DFT results

* delafossite CuNbN2: PBEsol cell volume V (hexagonal axes) 146.0 Å³, number of formula units Z 3